Calculated properties

crystal  symmetry  functional  isobaric heat capacity Cp at 300 K (PBEsol) [J/(mol K)]
Zr3O (zirconium oxide)  R-3c  PBEsol, quasi-harmonic to first order, at constant pressure  90.4
LaVTcB6 (lanthanum vanadium technetium boride)  Imm2  PBEsol, quasi-harmonic to first order, at constant pressure  153.9
L21 AlAu2Sc  -  PBEsol, quasi-harmonic to first order, at constant pressure  100.4
LaPtCu  P63/mmc  PBEsol, quasi-harmonic to first order, at constant pressure, with the electrons' part, if any  74.7
SrIr3B2 (strontium iridium boride)  P6/mmm  PBEsol, quasi-harmonic to first order, at constant pressure, with the electrons' part, if any  129.6
GdMnNiB6  Imm2  PBEsol, quasi-harmonic to first order, at constant pressure, with the electrons' part, if any  152.1
ZnAu2RhO4 (zinc gold rhodium oxide)  P2/m  PBEsol, quasi-harmonic to first order, at constant pressure, with the electrons' part, if any  163.2
intermetallic PaRhSn  F-43m  PBEsol, quasi-harmonic to first order, at constant pressure, with the electrons' part, if any  75.6
TbMg3  Fm-3m  PBEsol, quasi-harmonic to first order, at constant pressure, with the electrons' part, if any  97.6
MgRuB (magnesium ruthenium boride)  Fddd  PBEsol, quasi-harmonic to first order, at constant pressure, with the electrons' part, if any  61.5
Sc2Hf5O13  P1  PBEsol, quasi-harmonic to first order, at constant pressure  390
Y4MgRh6Ge6  Im-3m  PBEsol, quasi-harmonic to first order, at constant pressure, with the electrons' part, if any  411
LiLaI2 (lithium lanthanum iodide)  R-3m  PBEsol, quasi-harmonic to first order, at constant pressure  102.4
RbLiCd3S4 (rubidium lithium cadmium sulfide)  R3m  PBEsol, quasi-harmonic to first order, at constant pressure, with the electrons' part, if any  210.6
intermetallic Zr3Sn  Cmcm  PBEsol, quasi-harmonic to first order, at constant pressure, with the electrons' part, if any  99.6
LaB2C2  I4/mcm  PBEsol, quasi-harmonic to first order, at constant pressure  73.5
LiAg7  Fm-3m  PBEsol, quasi-harmonic to first order, at constant pressure  200.0
ScB2C2  Pbcn  PBEsol, quasi-harmonic to first order, at constant pressure, with the electrons' part, if any  67.5
La2Yb2Sb3  I-4  PBEsol, quasi-harmonic to first order, at constant pressure, with the electrons' part, if any  179.2
Ra2ZrTiO6  Amm2  PBEsol, quasi-harmonic to first order, at constant pressure, with the electrons' part, if any  209
Au4Hg2Tl  R-3m  PBEsol, quasi-harmonic to first order, at constant pressure  184.8
YbH2 (ytterbium hydride)  P-62m  PBEsol, quasi-harmonic to first order, at constant pressure  39.6
intermetallic CaCeHg2  Fm-3m  PBEsol, quasi-harmonic to first order, at constant pressure  106.0